First-principles data

In the lab, O3U (Pm-3m) shows a formation enthalpy of -1213.7 kJ/mol (δ, powder, 298.15 K, solution calorimetry). r²SCAN+U gives O3U in Pm-3m an energy of formation of -3.13 eV/atom.
GGA-PBEsol gives CMoTi in R3m an energy of formation of -0.46 eV/atom.
r²SCAN predicts that Li2MgPb3 in P-3m1 has an energy of formation of -0.25 eV/atom.
r²SCAN+U gives LiCrVO3 in C2/m an energy of formation of -2.31 eV/atom.
GGA-PBEsol gives GeHfO8SiTi in Imm2 an energy of formation of -2.77 eV/atom.
r²SCAN+rVV10 gives Ba2ClSb in Pnma an energy of formation of -1.94 eV/atom.
r²SCAN gives KNb3S6 in P-3m1 an energy of formation of -1.36 eV/atom.
r²SCAN+U gives KO5V3 in P1 an energy of formation of -2.40 eV/atom.
r²SCAN gives AlOs2 in I4/mmm an energy of formation of -0.15 eV/atom.
r²SCAN+rVV10 predicts that Al2NiS4 in P-3m1 has an energy of formation of -1.03 eV/atom.
r²SCAN+rVV10 predicts that Ba2HfS4 in I4/mmm has an energy of formation of -2.26 eV/atom.
r²SCAN+rVV10 predicts that Mg3Se2Te in Imm2 has an energy of formation of -1.30 eV/atom.
r²SCAN gives LiAgNi2F6 in Immm an energy of formation of -2.19 eV/atom.
DFT-LDA predicts that Be3Mn in Pm-3m has an energy of formation of -0.15 eV/atom.
r²SCAN gives AsGa3P2 in P3m1 an energy of formation of -0.49 eV/atom.
r²SCAN gives Cu2LiS4V in P-42m an energy of formation of -0.90 eV/atom.
GGA-PBE gives Pt3Cu in P-6m2 an energy of formation of -0.04 eV/atom.
r²SCAN predicts that K2NiF4-type Rb2MgF4 in I4/mmm has an energy of formation of -3.36 eV/atom.
r²SCAN+rVV10 gives Cu3Li2Si in R-3m an energy of formation of -0.18 eV/atom.
GGA-PBEsol predicts that IrRhY2 in Fm-3m has an energy of formation of -0.80 eV/atom.
optB86b-vdW predicts that CoCu2Pt2RuTi2 in Pmmm (superlattice period 1 + 1) (remark: doubtful: it includes the strain energy of another functional's geometry) has an energy of formation of -0.50 eV/atom.
r²SCAN gives VW2Mo in Fm-3m an energy of formation of -0.09 eV/atom.
r²SCAN predicts that AgO6Pt3 in R-3m has an energy of formation of -0.44 eV/atom.
r²SCAN predicts that CuMg2TaO5 in P1 has an energy of formation of -2.62 eV/atom.
Experiment gives Li4O4Zr (phase not stated) a formation enthalpy of -567 kcal/mol, or -2.73 eV/atom (single crystal, 298 K). r²SCAN gives Li4O4Zr in Cmcm an energy of formation of -2.59 eV/atom.
When AlO3Sm (perovskite, Pnma) is measured, the formation enthalpy is -1790 kJ/mol (298 K). GGA-PBE gives rhombohedral AlO3Sm an energy of formation of -3.24 eV/atom.
r²SCAN gives Cs2O7PbTa2 in Fmm2 an energy of formation of -2.57 eV/atom.
r²SCAN predicts that HoIrPtSi2 in P4/nmm has an energy of formation of -1.20 eV/atom.
r²SCAN+rVV10 predicts that Bi2Pd3S2 in C2/m has an energy of formation of -0.39 eV/atom.
rSCAN predicts that B2Ir2PdZn in Cc (remark: doubtful: it includes the strain energy of another functional's geometry) has an energy of formation of -0.33 eV/atom.
r²SCAN gives CaLi2P2 in I4/mmm an energy of formation of -0.95 eV/atom.
r²SCAN gives GaLiSTe in Pna2_1 an energy of formation of -0.94 eV/atom.